{"compound": "Hf2MnFe4Ir", "space_group": "Fd-3m, no. 227", "method": "DFT-r2SCAN", "density [g/cc]": 11.81, "ΔE vs. competing phases [meV atom⁻¹]": 203, "crystal binding energy relative to isolated atoms [eV atom⁻¹]": 5.38, "DOS at the Fermi level [per eV per atom]": 0.99}
{"compound": "thorium diselenide (ThSe2)", "space_group": "Amm2, no. 38", "method": "DFT-HSE06", "calculated direct band gap [eV]": 0.87}
{"compound": "Zr6IrIn2", "space_group": "P-62m, no. 189", "method": "DFT-r2SCAN", "remark": "the magnetic order is undecided", "maximum local magnetic moment [μ_B]": 0.09, "volume magnetization μ0M [T]": 0.06, "magnitude of the spin polarization at the Fermi level [%]": 18, "min(E_non-FM) − EFM [meV per magnetic atom]": 1.3}
{"compound": "LaTi2O5F", "space_group": "Cm", "method": "DFT-HSE06", "calculated bandgap energy [eV]": 4.81}
{"compound": "KLi3TiSe4", "space_group": "P-43m, no. 215", "method": "r2SCAN+rVV10", "volume [Å³/atom]": 28.3}
{"compound": "SrSmFeO4", "space_group": "I4mm, no. 107", "method": "r2SCAN+U", "density [g/cc]": 6.50, "ΔE vs. competing phases [meV atom⁻¹]": 34}
{"compound": "MgO", "space_group": "Fm-3m", "system": "+2% biaxial strain in the (111) plane, other dimensions held", "method": "GW (G₀W₀@PBE)", "calculated bandgap energy [eV]": 6.59, "experimental value": "unstrained MgO (magnesia, Fm-3m): band gap = 7.8 eV"}
{"compound": "LaGdPdTe3", "space_group": "Cmcm, no. 63", "method": "DFT-r2SCAN", "volume [Å³/atom]": 28.9}
{"compound": "cryolite-type Na3ScCl6", "method": "DFT-PBE", "a [Å]": 6.785, "b lattice parameter [Å]": 7.206, "cell length c [Å]": 12.13, "density [g/cc]": 2.203, "average nearest-neighbor distance ⟨dNN⟩ [Å]": 2.600, "angle β between the conventional lattice vectors a and c [deg]": 123.9}
{"compound": "Ti2NiH2", "space_group": "I4/mmm, no. 139", "method": "DFT-r2SCAN", "density [g/cc]": 5.39, "ΔE vs. competing phases [meV atom⁻¹]": 61, "crystal binding energy relative to isolated atoms [eV atom⁻¹]": 4.16, "DOS at the Fermi level [per eV per atom]": 0.58}
{"compound": "monoclinic chromium(II) sulfide", "method": "DFT-HSE06", "calculated direct band gap [eV]": 2.11, "density [g/cc]": 4.01, "experimental value": "density = 4.09 g/cm³ (monoclinic, theoretical density)"}
{"compound": "CdPbSe2", "space_group": "P-4m2", "method": "PET-MAD-S 1.6 (machine-learned potential)", "wavenumber of the lowest-lying optical phonon at the Brillouin zone centre (negative if imaginary) [1/cm]": 24.77}
{"compound": "ScCr6Ge6", "space_group": "P6/mmm", "system": "no spin", "method": "DFT-r2SCAN", "volume [Å³/atom]": 13.8}
{"compound": "Ba3TlN", "space_group": "P63/mmc, no. 194", "method": "PBEsol, from the Fermi surface", "mean plasma energy ħω_p [eV]": 2.84}
{"compound": "RhCuAl", "space_group": "F-43m, no. 216", "method": "DFT-r2SCAN", "bulk modulus K [GPa]": 150}
{"compound": "2H-tantalum disulfide", "space_group": "P63/mmc, no. 194", "method": "r2SCAN+rVV10", "maximum local magnetic moment [μ_B]": 0.32, "volume magnetization μ0M [T]": 0.00, "min(E_non-FM) − EFM [meV per magnetic atom]": -30}